Computed values

F6 Hf1 Sr1 (Fm-3m, no. 225) by PBEsol → cell volume V (Z = 4) 681.8 Å³
Hf1 N4 Zr3 (Cmmm, no. 65) by PET-OMat-S (machine-learned potential) → cell volume V 192.3 Å³, number of formula units Z 2
C8H4F6N4Zn (P64) by r²SCAN+rVV10 → cell volume V 792.8 Å³, number of atoms in the cell 69
Hg2 S1 Te1 (P3m1, no. 156) by PET-OMat-S (machine-learned potential) → cell volume V 127.7 Å³, number of formula units Z 1
Ni4 W1 (R-3m, no. 166) by PBEsol → cell volume V (hexagonal axes, 15 atoms) 176.3 Å³, volume per atom 11.76 Å³
Nb4Rh (I4/m) by LDA → cell volume V (Z = 2) 165.9 Å³, volume per atom 16.59 Å³
Bi1 Sb1 Te3 (Cm, no. 8) by PET-OMAD-S+D3(BJ) (machine-learned potential) → cell volume V (10 atoms) 305.5 Å³, volume per atom 30.55 Å³
LiNbO3-type lithium metatantalate by PET-OMat-S (machine-learned potential) → cell volume V (hexagonal axes) 324.7 Å³, number of atoms in the cell 30
Cr1 F5 Li2 O1 (Cm, no. 8) by r2SCAN → cell volume V (18 atoms) 199.9 Å³
Ag1 Mg1 Sc2 (P4/mmm, no. 123) by r2SCAN → cell volume V (Z = 1) 85.72 Å³, volume per atom 21.43 Å³
Ag1 Ga1 Zr1 (P6_3/mmc, no. 194) by PBEsol → cell volume V (Z = 2) 106.6 Å³, volume per atom 17.76 Å³
Co1 Ir1 Ni1 Si6 (Imm2, no. 44) by PBEsol → cell volume V (Z = 2) 243.3 Å³
Rb3KIn4Sb4H4 (R3m) by PET-OMAD-S (machine-learned potential) → cell volume V (hexagonal axes) 1409 Å³, number of formula units Z 3
Br2 Cu1 Rb1 (I4/mcm, no. 140) by r²SCAN+rVV10 → cell volume V 508.0 Å³, number of atoms in the cell 16, volume per atom 31.75 Å³
Mo5 O16 Te1 (Pma2, no. 28) by r2SCAN → cell volume V (44 atoms) 599.3 Å³
rock-salt ytterbium(II) selenide by r²SCANh → cell volume V (Z = 4) 204.2 Å³
Ge1 Mg6 Sn2 (P-3m1, no. 164) by r2SCAN → cell volume V (Z = 1) 219.1 Å³, volume per atom 24.34 Å³
Ag1 Au3 O6 (P1, no. 1) by r2SCAN → cell volume V (10 atoms) 131.0 Å³
mercury(II) selenide (Cmcm, no. 63) by r²SCAN+D4 → cell volume V (8 atoms) 237.4 Å³
HgZn2SeTe2 (P3m1) by r2SCAN → cell volume V (6 atoms) 172.4 Å³
Ag2 Hf1 Pt12 Zr1 (I4/mmm, no. 139) by PBEsol → cell volume V 498.1 Å³, number of formula units Z 2
Bi1 O8 Sb1 Sc2 (Cmmm, no. 65) by r2SCAN → cell volume V (Z = 2) 298.2 Å³
O6 Sn1 Sr1 Ti2 (P4/mmm, no. 123) by PET-OMat-S (machine-learned potential) → cell volume V (10 atoms) 122.9 Å³, volume per atom 12.29 Å³
Hf3 O8 Si1 (P2/m, no. 10) by PBEsol → cell volume V (Z = 1) 135.7 Å³, volume per atom 11.31 Å³